First-principles data

1. NiAu4Zn3 (space group P4/mmm): r2SCAN cell volume (8 atoms) 121.2 Å³, volume per atom 15.15 Å³
2. PdNb2S6 (space group C2/m): vdW-DF2 cell volume 393.9 Å³, number of formula units Z 2
3. Li4SnSiS6 (space group Cm): SevenNet-0+D3(BJ) (machine-learned potential) cell volume (24 atoms) 481.8 Å³, volume per atom 20.07 Å³
4. PbSi4C (space group P3m1): rev-vdW-DF2 cell volume 224.7 Å³, number of atoms in the cell 12
5. Ti2SSe2Te (space group Cm): PBE+D3(BJ) cell volume 255.1 Å³, number of atoms in the cell 12
6. Si3As4 (space group P-43m): r²SCAN+rVV10 cell volume (Z = 1) 149.5 Å³
7. Cu2Hg2SiSe5 (space group Cc): r²SCAN+rVV10 cell volume (40 atoms) 937.2 Å³, volume per atom 23.43 Å³
8. CaMnB2O5 (space group P2_1/c): r²SCAN+U cell volume (72 atoms) 782.6 Å³
9. Mg5WIr6 (space group Immm): r2SCAN cell volume 354.7 Å³, number of atoms in the cell 24
10. CuTiF6 (space group I4/mmm): r2SCAN cell volume 233.1 Å³, number of atoms in the cell 16
11. NiAl6 (space group R-3): PBEsol cell volume (hexagonal axes) 311.7 Å³, number of atoms in the cell 21, volume per atom 14.84 Å³
12. BiFe2AlO6 (space group P4/mmm): optPBE-vdW cell volume 110.0 Å³, number of atoms in the cell 10, volume per atom 11.00 Å³
13. GaBNP (space group Pmc2_1): r2SCAN cell volume 94.57 Å³, number of formula units Z 2
14. TiNi4Au (space group F-43m): HSE06 cell volume (24 atoms) 292.7 Å³, volume per atom 12.20 Å³
15. Hf6Ga2N (space group P-3m1): rVV10 cell volume (9 atoms) 167.8 Å³, volume per atom 18.65 Å³
16. Li2PtH4 (space group P4/mmm): r2SCAN cell volume (7 atoms) 64.96 Å³, volume per atom 9.280 Å³
17. Mo2CSi (space group Pmm2): rMS-RPBEl cell volume 51.39 Å³, number of atoms in the cell 4, volume per atom 12.85 Å³
18. cinnabar HgTe: r2SCAN cell volume (Z = 3) 196.6 Å³
19. TaMoRh8 (space group Cmmm): HSE06 cell volume 281.8 Å³, number of atoms in the cell 20
20. half-Heusler TmPtSb: PBEsol cell volume 277.4 Å³, number of formula units Z 4
21. stishovite (SiO2): rigid-ion Morse (force field) cell volume (Z = 2) 50.12 Å³
22. Rh3NiAl4 (space group P4/mmm): r2SCAN cell volume 102.9 Å³, number of atoms in the cell 8, volume per atom 12.86 Å³
23. Mg2GaCr3S8 (space group R-3m): r2SCAN cell volume (hexagonal axes, Z = 3) 798.0 Å³
24. Po2As2Se (space group C2/m): r²SCAN+D3(BJ) cell volume (Z = 2) 276.9 Å³, volume per atom 27.69 Å³